When tetragonal Co₂NiZnC (P4/mmm, #123) is calculated with DFT (r2SCAN), the average Bader volume of Co is 10.7 Å^3, the average Bader volume of Ni is 10.8 Å^3, the average Bader volume of Zn is 12.1 Å^3 and the average Bader volume of C is 8.0 Å^3.

We ran r²SCAN shifted to the HSE06 gap on rhombohedral Na₄BiIn₃S₈ (R3̄m, #166) and found that its calculated blueshift of the absorption onset from the bandgap is 1.03 eV, its photon energy hν at the 10 per micron onset of direct absorption is 3.14 eV, its α_dir(589 nm) is 0.00 per μm and its theoretical maximum power conversion efficiency of a 0.5 μm thick solar cell from direct absorption is 2.4 %.